DFT results

crystal & space group & functional & result \\
\hline
CaNbGe$_{3}$ & P6$_{3}$/mmc & DFT-r2SCAN & distance to the convex hull 80 meV atom⁻¹; E$_{coh}$ 4.47 eV atom⁻¹; N(E$_{F}$) 0.25 per eV per atom; Sommerfeld constant without mass enhancement 3.00 mJ/(mol K²); density 5.71 g/cm³ \\
Rh5Ir4Zn & P4/mmm & DFT-r2SCAN & distance to the convex hull 31 meV atom⁻¹; E$_{coh}$ 5.80 eV atom⁻¹; N(E$_{F}$) 1.04 per eV per atom; Sommerfeld constant without mass enhancement 24.5 mJ/(mol K²); density 16.16 g/cm³; E$_{form}$ (SOC) -0.089 eV atom⁻¹ \\
CrAl$_{5}$ & R-3c & DFT-r2SCAN & distance to the convex hull 50 meV atom⁻¹; E$_{coh}$ 3.66 eV atom⁻¹; N(E$_{F}$) 0.32 per eV per atom; Sommerfeld constant without mass enhancement 4.56 mJ/(mol K²); density 3.50 g/cm³ \\
NaCl-type terbium arsenide (TbAs) & - & DFT-r2SCAN & distance to the convex hull 0.0 meV atom⁻¹; N(E$_{F}$) 0.08 per eV per atom; Sommerfeld constant without mass enhancement 0.40 mJ/(mol K²); density 7.82 g/cm³ \\
La3Ru2Cu4 & C2/m & DFT-r2SCAN & distance to the convex hull 72 meV atom⁻¹; E$_{coh}$ 4.56 eV atom⁻¹; N(E$_{F}$) 0.56 per eV per atom; Sommerfeld constant without mass enhancement 11.97 mJ/(mol K²); density 7.76 g/cm³ \\
Ba$_{2}$AgZn$_{4}$In$_{3}$ & P-4m2 & DFT-r2SCAN & distance to the convex hull 69 meV atom⁻¹; E$_{coh}$ 2.34 eV atom⁻¹; N(E$_{F}$) 0.39 per eV per atom; Sommerfeld constant without mass enhancement 9.1 mJ/(mol K²); density 6.56 g/cm³ \\
AgNiNpO$_{6}$ & P-31c & r²SCAN+U & distance to the convex hull 136 meV atom⁻¹; N(E$_{F}$) 0.30 per eV per atom; Sommerfeld constant without mass enhancement 6.30 mJ/(mol K²); density 7.56 g/cm³; E$_{form}$ (SOC) -1.628 eV atom⁻¹ \\
Mg$_{5}$Al$_{2}$Sn & I4/mcm & DFT-r2SCAN & distance to the convex hull 124 meV atom⁻¹; E$_{coh}$ 2.36 eV atom⁻¹; N(E$_{F}$) 0.45 per eV per atom; Sommerfeld constant without mass enhancement 8.40 mJ/(mol K²); density 2.78 g/cm³; E$_{form}$ (SOC) 0.015 eV atom⁻¹ \\
MgZrPdAg & F-43m & DFT-r2SCAN & distance to the convex hull 51 meV atom⁻¹; E$_{coh}$ 3.99 eV atom⁻¹; N(E$_{F}$) 0.73 per eV per atom; Sommerfeld constant without mass enhancement 6.88 mJ/(mol K²); density 7.56 g/cm³ \\
SrLa$_{3}$In$_{2}$ & Pmm2 & DFT-r2SCAN & distance to the convex hull 4 meV atom⁻¹; E$_{coh}$ 3.56 eV atom⁻¹; N(E$_{F}$) 0.46 per eV per atom; Sommerfeld constant without mass enhancement 6.42 mJ/(mol K²); density 5.98 g/cm³ \\
Ho8CoIn3 & P63mc & DFT-r2SCAN & distance to the convex hull 0.0 meV atom⁻¹; N(E$_{F}$) 0.08 per eV per atom; Sommerfeld constant without mass enhancement 2.2 mJ/(mol K²); density 9.02 g/cm³; total moment (4f moments not included) 0.00 μB per formula unit \\
BaRh6Si4 & P-6m2 & DFT-r2SCAN & distance to the convex hull 35 meV atom⁻¹; E$_{coh}$ 5.68 eV atom⁻¹; N(E$_{F}$) 0.32 per eV per atom; Sommerfeld constant without mass enhancement 8.2 mJ/(mol K²); density 8.67 g/cm³ \\